Computed values

HSE06 + spin-orbit coupling run on Cu2CdGeSe3S (space group Cm), electrons finished: thermoelectric power at 300 K and a carrier density of 1e+18 cm⁻³ = -226 uV/K, thermoelectric power at 300 K and a carrier density of 1e+19 cm⁻³ = -79 uV/K, thermoelectric power at 300 K and a carrier density of 1e+20 cm⁻³ = -29 uV/K
r²SCAN + spin-orbit coupling run on palladium selenite (space group P21/m), holes (remark: The undoped crystal's own electrons and holes change the coefficient by 10 μV/K or more up to 10¹⁸ per cm³ at 900 K, and the second set's often at heavier doping and lower temperature too. Those values hang on the gap, and on giving electrons and holes the same relaxation time. r2SCAN usually makes a gap too narrow. HSE06 gives these bands a gap of 2.80 eV) finished: thermoelectric power at 300 K and a carrier density of 1e+18 cm⁻³ = 626 uV/K, thermoelectric power at 300 K and a carrier density of 1e+19 cm⁻³ = 428 uV/K, thermoelectric power at 300 K and a carrier density of 1e+20 cm⁻³ = 236 uV/K, thermoelectric power at 300 K and a carrier density of 1e+21 cm⁻³ = 86 uV/K
r²SCAN + spin-orbit coupling run on Zn3P2S8 (space group P-4n2), holes finished: thermoelectric power at 300 K and a carrier density of 1e+18 cm⁻³ = 515 uV/K, thermoelectric power at 300 K and a carrier density of 1e+19 cm⁻³ = 320 uV/K, thermoelectric power at 300 K and a carrier density of 1e+20 cm⁻³ = 148 uV/K, thermoelectric power at 300 K and a carrier density of 1e+21 cm⁻³ = 60 uV/K
HSE06 + spin-orbit coupling run on cubic LiRhO2, holes finished: thermoelectric power at 300 K and a carrier density of 1e+18 cm⁻³ = 791 uV/K, thermoelectric power at 300 K and a carrier density of 1e+19 cm⁻³ = 593 uV/K, thermoelectric power at 300 K and a carrier density of 1e+20 cm⁻³ = 395 uV/K, thermoelectric power at 300 K and a carrier density of 1e+21 cm⁻³ = 205 uV/K
r²SCAN + spin-orbit coupling run on lutetium calcium oxyborate (space group Cm), holes (remark: The holes are so heavy that they may hop rather than move in bands, which the calculation assumes) finished: thermoelectric power at 300 K and a carrier density of 1e+18 cm⁻³ = 753 uV/K, thermoelectric power at 300 K and a carrier density of 1e+19 cm⁻³ = 555 uV/K, thermoelectric power at 300 K and a carrier density of 1e+20 cm⁻³ = 356 uV/K, thermoelectric power at 300 K and a carrier density of 1e+21 cm⁻³ = 160 uV/K
r²SCAN + spin-orbit coupling run on BaTiGe2O7 (space group C2), holes finished: thermoelectric power at 300 K and a carrier density of 1e+18 cm⁻³ = 653 uV/K, thermoelectric power at 300 K and a carrier density of 1e+19 cm⁻³ = 456 uV/K, thermoelectric power at 300 K and a carrier density of 1e+20 cm⁻³ = 265 uV/K, thermoelectric power at 300 K and a carrier density of 1e+21 cm⁻³ = 118 uV/K
HSE06 + spin-orbit coupling run on alpha-PbO2-type magnesium fluoride, electrons finished: thermoelectric power at 300 K and a carrier density of 1e+18 cm⁻³ = -412 uV/K, thermoelectric power at 300 K and a carrier density of 1e+19 cm⁻³ = -220 uV/K, thermoelectric power at 300 K and a carrier density of 1e+20 cm⁻³ = -72 uV/K
HSE06 + spin-orbit coupling run on K2P2S6 (space group Immm), electrons finished: thermoelectric power at 300 K and a carrier density of 1e+18 cm⁻³ = -550 uV/K, thermoelectric power at 300 K and a carrier density of 1e+19 cm⁻³ = -354 uV/K, thermoelectric power at 300 K and a carrier density of 1e+20 cm⁻³ = -171 uV/K, thermoelectric power at 300 K and a carrier density of 1e+21 cm⁻³ = -44 uV/K